First-principles data

According to r²SCAN, Mg3TiIr4 (space group P4/mmm) has an ε2 at 3 eV excluding the intraband (Drude) term of 15 and an ε2 at 5 eV excluding the intraband (Drude) term of 8.2. At the r²SCAN level, Au8Al2Ge (space group C2/m) shows an ε2 at 0.5 eV excluding the intraband (Drude) term of 107, an ε2 at 0.75 eV excluding the intraband (Drude) term of 97, an ε2 at 1 eV excluding the intraband (Drude) term of 69, an ε2 at 1.25 eV excluding the intraband (Drude) term of 49, an ε2 at 1.5 eV excluding the intraband (Drude) term of 35 and an ε2 at 2 eV excluding the intraband (Drude) term of 20. At the r²SCAN level, SrAg2Sn2 (space group P4/nmm) shows an ε2 at 3 eV excluding the intraband (Drude) term of 11 and an ε2 at 5 eV excluding the intraband (Drude) term of 5.0. At the r²SCAN level, Sr2NiCuGa2 (space group Ibam) shows an ε2 at 3 eV excluding the intraband (Drude) term of 6.3 and an ε2 at 5 eV excluding the intraband (Drude) term of 3.5. According to r²SCAN, ZrNbNiSi2 (space group C2/m) has an ε2 at 0.5 eV excluding the intraband (Drude) term of 46, an ε2 at 0.75 eV excluding the intraband (Drude) term of 37, an ε2 at 1 eV excluding the intraband (Drude) term of 31, an ε2 at 1.25 eV excluding the intraband (Drude) term of 27, an ε2 at 1.5 eV excluding the intraband (Drude) term of 23 and an ε2 at 2 eV excluding the intraband (Drude) term of 19. At the r²SCAN level, MgHf4S8 (space group C2/m) shows an ε2 at 3 eV excluding the intraband (Drude) term of 10 and an ε2 at 5 eV excluding the intraband (Drude) term of 3.4. According to r²SCAN, Sc6SiP2Te3 (space group C2/m) has an ε2 at 3 eV excluding the intraband (Drude) term of 9.9 and an ε2 at 5 eV excluding the intraband (Drude) term of 8.6. According to r²SCAN, Ti3PO2 (space group P-3m1) has an ε2 at 0.5 eV excluding the intraband (Drude) term of 107, an ε2 at 0.75 eV excluding the intraband (Drude) term of 75, an ε2 at 1 eV excluding the intraband (Drude) term of 48, an ε2 at 1.25 eV excluding the intraband (Drude) term of 40, an ε2 at 1.5 eV excluding the intraband (Drude) term of 30 and an ε2 at 2 eV excluding the intraband (Drude) term of 15. According to r²SCAN, YCoAl2 (space group Cmcm) has an ε2 at 0.5 eV excluding the intraband (Drude) term of 48, an ε2 at 0.75 eV excluding the intraband (Drude) term of 37, an ε2 at 1 eV excluding the intraband (Drude) term of 26, an ε2 at 1.25 eV excluding the intraband (Drude) term of 20, an ε2 at 1.5 eV excluding the intraband (Drude) term of 20 and an ε2 at 2 eV excluding the intraband (Drude) term of 18. At the r²SCAN level, Ca3Ni7Ga2 (space group R-3m) shows an ε2 at 0.5 eV excluding the intraband (Drude) term of 99, an ε2 at 0.75 eV excluding the intraband (Drude) term of 62, an ε2 at 1 eV excluding the intraband (Drude) term of 48, an ε2 at 1.25 eV excluding the intraband (Drude) term of 32, an ε2 at 1.5 eV excluding the intraband (Drude) term of 21 and an ε2 at 2 eV excluding the intraband (Drude) term of 15. At the r²SCAN level, NbFeGe (space group P4/nmm) shows an ε2 at 0.5 eV excluding the intraband (Drude) term of 61, an ε2 at 0.75 eV excluding the intraband (Drude) term of 46, an ε2 at 1 eV excluding the intraband (Drude) term of 42, an ε2 at 1.25 eV excluding the intraband (Drude) term of 40, an ε2 at 1.5 eV excluding the intraband (Drude) term of 31 and an ε2 at 2 eV excluding the intraband (Drude) term of 23. According to r²SCAN, Nb6PdPt (space group I4/mmm) has an ε2 at 0.5 eV excluding the intraband (Drude) term of 102, an ε2 at 0.75 eV excluding the intraband (Drude) term of 64, an ε2 at 1 eV excluding the intraband (Drude) term of 59, an ε2 at 1.25 eV excluding the intraband (Drude) term of 48, an ε2 at 1.5 eV excluding the intraband (Drude) term of 47 and an ε2 at 2 eV excluding the intraband (Drude) term of 33. At the r²SCAN level, Mg3PdIn2 (space group Cmmm) shows an ε2 at 3 eV excluding the intraband (Drude) term of 7.1 and an ε2 at 5 eV excluding the intraband (Drude) term of 2.9. According to r²SCAN, CuAgZn3 (space group Pnma) has an ε2 at 0.5 eV excluding the intraband (Drude) term of 32, an ε2 at 0.75 eV excluding the intraband (Drude) term of 9.8, an ε2 at 1 eV excluding the intraband (Drude) term of 5.6, an ε2 at 1.25 eV excluding the intraband (Drude) term of 15, an ε2 at 1.5 eV excluding the intraband (Drude) term of 29 and an ε2 at 2 eV excluding the intraband (Drude) term of 20. According to r²SCAN, ScZn2 (space group P-62m) has an ε2 at 3 eV excluding the intraband (Drude) term of 9.7 and an ε2 at 5 eV excluding the intraband (Drude) term of 9.7. According to r²SCAN, Li4Mg2HgGa (space group P-4m2) has an ε2 at 0.5 eV excluding the intraband (Drude) term of 76, an ε2 at 0.75 eV excluding the intraband (Drude) term of 46, an ε2 at 1 eV excluding the intraband (Drude) term of 17, an ε2 at 1.25 eV excluding the intraband (Drude) term of 9.0, an ε2 at 1.5 eV excluding the intraband (Drude) term of 5.3 and an ε2 at 2 eV excluding the intraband (Drude) term of 2.4. According to r²SCAN, Hf3Zn2Al (space group P4/mmm) has an ε2 at 0.5 eV excluding the intraband (Drude) term of 61, an ε2 at 0.75 eV excluding the intraband (Drude) term of 42, an ε2 at 1 eV excluding the intraband (Drude) term of 36, an ε2 at 1.25 eV excluding the intraband (Drude) term of 28, an ε2 at 1.5 eV excluding the intraband (Drude) term of 24 and an ε2 at 2 eV excluding the intraband (Drude) term of 20. According to r²SCAN, Sc4C5 (space group Pbam) has an ε2 at 0.5 eV excluding the intraband (Drude) term of 17, an ε2 at 0.75 eV excluding the intraband (Drude) term of 14, an ε2 at 1 eV excluding the intraband (Drude) term of 12, an ε2 at 1.25 eV excluding the intraband (Drude) term of 9.7, an ε2 at 1.5 eV excluding the intraband (Drude) term of 10 and an ε2 at 2 eV excluding the intraband (Drude) term of 7.4. According to r²SCAN, LaY3Al4 (space group P4/mmm) has an ε2 at 0.5 eV excluding the intraband (Drude) term of 4.8, an ε2 at 0.75 eV excluding the intraband (Drude) term of 11, an ε2 at 1 eV excluding the intraband (Drude) term of 23, an ε2 at 1.25 eV excluding the intraband (Drude) term of 37, an ε2 at 1.5 eV excluding the intraband (Drude) term of 39 and an ε2 at 2 eV excluding the intraband (Drude) term of 32. According to r²SCAN, NiPdS2 (space group P-4m2) has an ε2 at 3 eV excluding the intraband (Drude) term of 13 and an ε2 at 5 eV excluding the intraband (Drude) term of 7.3. At the r²SCAN level, Ba2SrGa2 (space group Immm) shows an ε2 at 0.5 eV excluding the intraband (Drude) term of 16, an ε2 at 0.75 eV excluding the intraband (Drude) term of 18, an ε2 at 1 eV excluding the intraband (Drude) term of 19, an ε2 at 1.25 eV excluding the intraband (Drude) term of 29, an ε2 at 1.5 eV excluding the intraband (Drude) term of 21 and an ε2 at 2 eV excluding the intraband (Drude) term of 12. According to r²SCAN, Ca2Rh3IrP4 (space group P-4m2) has an ε2 at 3 eV excluding the intraband (Drude) term of 8.8 and an ε2 at 5 eV excluding the intraband (Drude) term of 6.4. According to r²SCAN, Y2PdPt3In2 (space group P3m1) has an ε2 at 0.5 eV excluding the intraband (Drude) term of 95, an ε2 at 0.75 eV excluding the intraband (Drude) term of 48, an ε2 at 1 eV excluding the intraband (Drude) term of 26, an ε2 at 1.25 eV excluding the intraband (Drude) term of 23, an ε2 at 1.5 eV excluding the intraband (Drude) term of 14 and an ε2 at 2 eV excluding the intraband (Drude) term of 11. At the r²SCAN level, CaIrPtGe2 (space group P4/nmm) shows an ε2 at 0.5 eV excluding the intraband (Drude) term of 32, an ε2 at 0.75 eV excluding the intraband (Drude) term of 48, an ε2 at 1 eV excluding the intraband (Drude) term of 30, an ε2 at 1.25 eV excluding the intraband (Drude) term of 24, an ε2 at 1.5 eV excluding the intraband (Drude) term of 30 and an ε2 at 2 eV excluding the intraband (Drude) term of 17. According to r²SCAN, La5Co2Al3 (space group Cmcm) has an ε2 at 0.5 eV excluding the intraband (Drude) term of 64, an ε2 at 0.75 eV excluding the intraband (Drude) term of 49, an ε2 at 1 eV excluding the intraband (Drude) term of 40, an ε2 at 1.25 eV excluding the intraband (Drude) term of 33, an ε2 at 1.5 eV excluding the intraband (Drude) term of 30 and an ε2 at 2 eV excluding the intraband (Drude) term of 22. According to r²SCAN, MgZn5Ga2 (space group Immm) has an ε2 at 3 eV excluding the intraband (Drude) term of 17 and an ε2 at 5 eV excluding the intraband (Drude) term of 2.8. At the r²SCAN level, Pt2Cu2Au (space group Cmmm) shows an ε2 at 0.5 eV excluding the intraband (Drude) term of 66, an ε2 at 0.75 eV excluding the intraband (Drude) term of 55, an ε2 at 1 eV excluding the intraband (Drude) term of 42, an ε2 at 1.25 eV excluding the intraband (Drude) term of 34, an ε2 at 1.5 eV excluding the intraband (Drude) term of 29 and an ε2 at 2 eV excluding the intraband (Drude) term of 17. According to r²SCAN, LaZrTaN3 (space group P2_1/m) has an ε2 at 0.5 eV excluding the intraband (Drude) term of 30, an ε2 at 0.75 eV excluding the intraband (Drude) term of 21, an ε2 at 1 eV excluding the intraband (Drude) term of 15, an ε2 at 1.25 eV excluding the intraband (Drude) term of 14, an ε2 at 1.5 eV excluding the intraband (Drude) term of 16 and an ε2 at 2 eV excluding the intraband (Drude) term of 8.9. According to r²SCAN, SrIn6Sn (space group Cmmm) has an ε2 at 3 eV excluding the intraband (Drude) term of 5.9 and an ε2 at 5 eV excluding the intraband (Drude) term of 2.7. At the r2SCAN+rVV10 level, NbNiS2 (space group P2_1/c) shows an ε2 at 3 eV excluding the intraband (Drude) term of 11 and an ε2 at 5 eV excluding the intraband (Drude) term of 6.1. At the r²SCAN level, YNi5P2 (space group Immm) shows an ε2 at 0.5 eV excluding the intraband (Drude) term of 67, an ε2 at 0.75 eV excluding the intraband (Drude) term of 39, an ε2 at 1 eV excluding the intraband (Drude) term of 33, an ε2 at 1.25 eV excluding the intraband (Drude) term of 28, an ε2 at 1.5 eV excluding the intraband (Drude) term of 23 and an ε2 at 2 eV excluding the intraband (Drude) term of 14. At the r²SCAN level, ZrTaIr2 (space group Amm2) shows an ε2 at 3 eV excluding the intraband (Drude) term of 19 and an ε2 at 5 eV excluding the intraband (Drude) term of 17.